First-principles data

* alpha-P3N5 (C2/c), at 600 K: DFT-r2SCAN lattice thermal conductivity within one 100 nm grain (a) 5.9 W/(m K), lattice thermal conductivity within one 100 nm grain (b) 3.6 W/(m K), lattice thermal conductivity within one 100 nm grain (c) 5.0 W/(m K)
* spodiosite-type Ca2(PO4)Cl, T/K = 600: DFT-r2SCAN lattice thermal conductivity within one 100 nm grain (a) 1.3 W/(m K), lattice thermal conductivity within one 100 nm grain (b) 2.1 W/(m K), lattice thermal conductivity within one 100 nm grain (c) 1.5 W/(m K)